Q: What does DFT-r2SCAN give for rhombohedral AmCe3O8 [R-3m]?
A: The magnetization is 0.37 T and the spin polarization ratio at the Fermi level is 100 %.